Calculated properties

According to r2SCAN+rVV10, K1 Np1 S3 Zn1 (Cmcm) has an E_above_hull of 41 meV per atom, a cohesion energy of 4.37 eV/atom, a calculated density of 4.82 g cm⁻³ and a formation energy with SOC of -1.514 eV/atom.
According to r2SCAN+U, RaLaFeO4 (I4mm) has an E_above_hull of 46 meV per atom, a calculated density of 7.42 g cm⁻³ and a formation energy with SOC of -2.779 eV/atom.
According to DFT (r2SCAN), Ac1 Li1 N4 Th2 (Cmcm) has an E_above_hull of 0.0 meV per atom, a cohesion energy of 6.08 eV/atom, a calculated density of 9.47 g cm⁻³ and a formation energy with SOC of -1.559 eV/atom.
According to DFT (r2SCAN), Ba1 Ca1 F6 Mg1 (P-31c) has an E_above_hull of 76 meV per atom, a cohesion energy of 5.25 eV/atom and a calculated density of 3.50 g cm⁻³.
At the r2SCAN+rVV10 level, Cl9 Cs3 Ge2 Sn1 (P-3m1) shows an E_above_hull of 43 meV per atom, a cohesion energy of 3.34 eV/atom, a calculated density of 3.60 g cm⁻³ and a formation energy with SOC of -1.617 eV/atom.
According to DFT (r2SCAN), Ca1 Cu1 N1 (P42/mmc) has an E_above_hull of 0.0 meV per atom, a cohesion energy of 4.25 eV/atom and a calculated density of 4.30 g cm⁻³.
According to DFT (r2SCAN), Bi2 Pd2 Sc1 Y1 (Pm) has an E_above_hull of 9 meV per atom, a cohesion energy of 4.46 eV/atom, a calculated density of 8.91 g cm⁻³ and a formation energy with SOC of -0.930 eV/atom.
At the r2SCAN+U level, Ba1 Cu1 F7 In1 (C2/c) shows an E_above_hull of 9 meV per atom and a calculated density of 5.25 g cm⁻³.